First-principles data

Compound; Symmetry; Theory; Result; observed
chromium technetium fluoride CrTcF7; No. 65; r2SCAN+U; "site magnetic moment (max.) 2.24 μ_B; Js 0.00 T; energy change from FM to the most stable non-FM ordering -43 meV per magnetic atom"; -
lithium manganese oxide Li5Mn4O10; No. 1; r2SCAN; "site magnetic moment (max.) 3.13 μ_B; Js 0.00 T; energy change from FM to the most stable non-FM ordering -14 meV per magnetic atom"; -
lithium copper sulfide Li2Cu5S5; No. 156; r2SCAN; "site magnetic moment (max.) 0.13 μ_B; Js 0.03 T; absolute DOS spin polarization at EF 19 %"; -
Fe3O4 (iron(II,III) oxide); No. 141; r2SCAN+U; "site magnetic moment (max.) 4.00 μ_B; Js 0.91 T; energy change from FM to the most stable non-FM ordering -102 meV per magnetic atom"; "Fe3O4 (Fd-3m): ordered moment 3.82 μB (single crystal, for Fe, 298 K, A (tetrahedral) site, 1.2% Ti, room temperature uncertain); Fe3O4 (spinel, Fd-3m): saturation magnetisation 0.6 T (298 K)"